Calculated properties

Co₄Ni₁₅OsPt₂₀ (space group I4/m) by PBEsol -> unit cell volume 1037 Å³, number of formula units Z 2
LaNaNi₄Si₂ (space group P-6m2) by LDA -> unit cell volume (Z = 1) 130.9 Å³
Au₄MoTe₄ (space group P6₃/mmc) by r2SCAN+rVV10 -> unit cell volume (18 atoms) 433.3 Å³, volume per atom 24.07 Å³
monoclinic samarium sesquioxide by PBEsol -> unit cell volume 440.4 Å³, number of formula units Z 6
YBr3 (space group C2/m) by r2SCAN+D4 -> unit cell volume 567.8 Å³, number of atoms in the cell 16, volume per atom 35.49 Å³
N₈Si₃Zr₃ (space group R3) by PBE -> unit cell volume (hexagonal axes, Z = 3) 505.2 Å³
Pb2GaVO6 (space group P4/mmm) by PBEsol -> unit cell volume (10 atoms) 119.4 Å³
Hf₂N₇Sc₅ (space group Immm) by PBEsol -> unit cell volume (Z = 2) 312.8 Å³